Computed values

| compound | space group | functional | result |
|---|---|---|---|
| Ga4SnSb2Te | I-4 | HSE06+D3 | cell volume (Z = 2) 450.4 Å³ |
| Ra-Ac-Ir-Pt compound RaAcIrPt | P3m1 | DFT-PBEsol | cell volume (Z = 1) 113.3 Å³ |
| magnesium copper silicide (Mg2CuSi2) | P4/mbm | mBEEF | cell volume 162.3 Å³; number of formula units Z 2 |
| hexagonal ReB2 | - | DFT (r2SCAN) | cell volume (Z = 2) 54.42 Å³ |